First-principles data

ordered Al0.75In0.25P0.25As0.25Sb0.5 [Amm2] by r²SCAN => longitudinal speed of sound in a polycrystal 5.073 km/s, transverse speed of sound in a polycrystal 2.868 km/s, elastic Debye temperature 318.0 K
ordered Mg0.5Hg0.5O [R-3m] by HSE06 => computed least direct gap 3.68 eV
Ti4O [Pmmm] by r²SCAN (remark: metallic, and in good metals electrons carry most of the heat) => bulk over shear modulus 1.50, longitudinal sound speed 7.49 km/s, transverse sound speed 4.44 km/s, mean sound speed 4.92 km/s, Debye temperature 606 K, minimum lattice thermal conductivity 1.6 W/(m K)
Ruddlesden–Popper Cs2SnI2Cl2 [I4/mmm] by r2SCAN+rVV10 shifted to the HSE06 gap => computed onset above band gap 0.00 eV, onset of direct absorption at 10 per μm 3.08 eV, direct absorption at 589 nm 5.4 per μm, efficiency of an ideal solar cell 0.5 μm thick by direct absorption 22.2 %
Ti3Ni4P4 [Pm] by r²SCAN => states at the Fermi level 0.24 per eV per atom
KNa2BN2 [I4/mmm] by r²SCAN => mean Bader charge (K) 0.79 e, mean Bader charge (Na) 0.83 e, mean Bader charge (B) 2.08 e, mean Bader charge (N) -2.26 e
UFe2Al10(010) [Cmcm] by r²SCAN => surface energy 1.40 J/m2
MgFeCr4O8 [Cm], at 300 K by r2SCAN+U => lattice thermal conductivity 22 W/(m K), isotopically pure lattice thermal conductivity 23 W/(m K), lattice thermal conductivity in 100 nm grains 9.4 W/(m K), lattice thermal diffusivity 7.8 mm²/s, isochoric heat capacity 2.86 MJ/(m³ K), heat capacity weighted anharmonic linewidth percent of frequency 0.68
Zn2Co3O8 [P6_3mc] by HSE06 => sizes of the largest moments within atomic spheres (Co) 0.82 μB, sizes of the largest moments within atomic spheres (O) 0.18 μB
BaAu4Ge2 [C2/m] by r²SCAN => elastic constant (C11) 101 GPa, elastic constant (C12) 69.2 GPa, elastic constant (C13) 66.0 GPa, elastic constant (C22) 87.4 GPa, elastic constant (C23) 52.1 GPa, elastic constant (C33) 95.7 GPa
Li4Ni2Fe5O12 [P21] by r2SCAN+U => volume 9.3 Å³/atom
BaScO2F [P4/mmm] by r²SCAN => field gradient Vzz (Ba) -11.7 ×10²¹ V/m², field gradient's asymmetry (Ba) 0.00, quadrupole coupling size (Ba) 66.7 MHz, highest NQR line (Ba) 33.4 MHz, field gradient Vzz (Sc) 7.16 ×10²¹ V/m², field gradient's asymmetry (Sc) 0.00